r2SCAN+rVV10 run on monoclinic Al2O3(100) on top of cubic BaS(100) finished: work of separation = 0.434 J/m², shortest distance across = 2.51 Å, interface dipole = 0.364 eV
r²SCAN run on monoclinic W3I7 (space group C2/c) finished: shear modulus = 5 GPa, Young's modulus = 12 GPa
HSE run on monoclinic CuN2F2 (space group C2/m) finished: electronic permittivity = 2.11, refractive index = 1.45, birefringence = 0.080, reflectance below the gap = 0.034, electronic polarisability = 4.43 Å³ per formula unit
r²SCAN run on monoclinic CsYMo2O8 (space group P2/c), (101) surface, outermost layer O, subsurface O and 2 O finished: surface energy = 0.39 J/m²